{"compound": "KLi2AlSi4O10F2", "space_group": "C2", "method": "r²SCAN+rVV10", "total magnetic moment per atom [μ_B/atom]": 0.00}
{"compound": "Cu1 F4 K1", "space_group": "P2_1/c", "method": "r²SCAN shifted to the HSE06 gap", "RI (long-wavelength limit)": 1.74, "ε∞": 3.02, "index of refraction n for 589 nm light": 1.85, "double refraction at long wavelengths": 0.192, "optical anisotropy Δn (589 nm)": 0.313, "constringence": 7.8}